| Compound | Space group | Method | Result |
|---|---|---|---|
| AlSb | P42/mnm | HSE06 | unit cell volume (Z = 4) 247.3 Å³ |
| GeSiO4 | C2 | SevenNet-0+D3(BJ) (machine-learned potential) | unit cell volume 364.7 Å³; number of formula units Z 4 |
| rhombohedral PbCs4Br6 | - | optB86b-vdW | unit cell volume (hexagonal axes, Z = 6) 2756 Å³; volume per atom 41.76 Å³ |
| ZnMg26Se27 | Fm-3m | B3LYP | unit cell volume 4549 Å³; number of formula units Z 4 |
| Cd2Cs2OSe2 | C2/m | r2SCAN+D4 | unit cell volume (14 atoms) 409.2 Å³; volume per atom 29.23 Å³ |
| ScLuSe2 | R-3m | MS-B86bl | unit cell volume (hexagonal axes, Z = 3) 257.4 Å³ |
| BeCa3ON2 | P4/mmm | r²SCAN | unit cell volume (7 atoms) 99.54 Å³; volume per atom 14.22 Å³ |
| Tl3NbSe4 | I-43m | r2SCAN+rVV10 | unit cell volume 485.3 Å³; number of atoms in the cell 16 |
| Mg5SSe4 | I-4 | LDA | unit cell volume 505.4 Å³; number of atoms in the cell 20 |
| Ga3P2Sb | P3m1 | PBEsol+D3(BJ) | unit cell volume 132.6 Å³; number of atoms in the cell 6 |
| Al4Bi2O9 | Pbam | HSE06 | unit cell volume (30 atoms) 357.9 Å³ |
| ordered In0.5Al0.5GaS3 | Cm | MACE-MPA-0+D3(BJ) (machine-learned potential) | unit cell volume 401.5 Å³; number of atoms in the cell 20 |
| YO | F-43m | GGA-PBE | unit cell volume 147.8 Å³; number of formula units Z 4 |
| AgCoTi2 | I4/mmm | GGA-PBEsol | unit cell volume (Z = 4) 234.9 Å³ |
| RuCo7 | I4/mmm | r²SCAN | unit cell volume 183.6 Å³; number of atoms in the cell 16 |
| Pd2LaGe2 | I4/mmm | GGA-PBEsol | unit cell volume 189.4 Å³; number of formula units Z 2; volume per atom 18.94 Å³ |
| LiK2BAs2 | Cccm | r2SCAN+rVV10 | unit cell volume 624.5 Å³; number of formula units Z 4; volume per atom 26.02 Å³ |
| PbGe5C2 | Pmm2 | GFN1-xTB (tight binding) | unit cell volume 155.5 Å³; number of formula units Z 1 |
| GaIn2NAs2 | P3m1 | GGA-PBEsol | unit cell volume 133.6 Å³; number of formula units Z 1 |
| CoSc5 | C2/m | r²SCAN | unit cell volume 535.7 Å³; number of formula units Z 4; volume per atom 22.32 Å³ |
| BAlN2 | P3m1 | r²SCAN | unit cell volume 32.87 Å³; number of atoms in the cell 4; volume per atom 8.217 Å³ |
| beta-Nb2N | P-31m | optB88-vdW | unit cell volume 124.0 Å³; number of formula units Z 3 |
| C12H12N2Te2 | P-1 | r2SCAN+D3(BJ) | unit cell volume 315.8 Å³; number of formula units Z 1 |
| Bi3Ba2 | I-43d | r²SCAN | unit cell volume 1722 Å³; number of atoms in the cell 40; volume per atom 43.06 Å³ |
| AlGa2BAs4 | Pm | LDA | unit cell volume 160.3 Å³; number of atoms in the cell 8; volume per atom 20.04 Å³ |
| Co5MoNb6 | Immm | GGA-PBEsol | unit cell volume 346.4 Å³; number of atoms in the cell 24 |
| Ru2LiSi | Fm-3m | GGA-PBEsol | unit cell volume (Z = 4) 189.7 Å³ |
| GaInBr3 | P21/c | r2SCAN+rVV10 | unit cell volume 646.8 Å³; number of formula units Z 4 |
| L10 FePt | P4/mmm | PBE+rVV10L | unit cell volume 27.69 Å³; number of formula units Z 1 |
| Ba2SrScO6 | Fm-3m | optB88-vdW | unit cell volume (Z = 4) 686.8 Å³ |
| ordered Sn0.5Si0.5 | P63mc | HSE06+D3 | unit cell volume 104.6 Å³; number of atoms in the cell 4 |
| Bi2ScK3 | Ibam | r²SCAN | unit cell volume (24 atoms) 1009 Å³ |